First-principles data

tetragonal VF3 (vanadium trifluoride) (I41/a); r2SCAN+U; Curie temperature: 60 K; molecular-field ordering temperature: 91 K; Curie–Weiss θ: 91 K; magnon bandwidth W: 32 meV; quadratic spin-wave dispersion coefficient: 53 meV Å²; exchange constant A: 0.61 pJ/m
tetragonal La3Mo2N6 (I4/mmm); r²SCAN; n(La 5d) per atom summed over filled states: 1.4; La 5d-band center vs. E_F (occupied states): -3.89 eV; n(La 4f) per atom summed over filled states: 0.2; La 4f-band center vs. E_F (occupied states): -2.80 eV; n(Mo 4d) per atom summed over filled states: 4.0; Mo 4d-band center vs. E_F (occupied states): -4.69 eV